Simulation summary

With r2SCAN meta-GGA, we obtain for Arᵢ diffusion in zircon-type ZrSiO₄ (net charge 0) (remark: In r2SCAN a form with the displaced host atom further from the guest, or the host further rearranged, lies up to 0.2 eV below the lowest compact form) an energy barrier for migration along [0 0 1] of 0.01 eV and a migration barrier ΔEm in all three dimensions (upper limit) of 2.14 eV.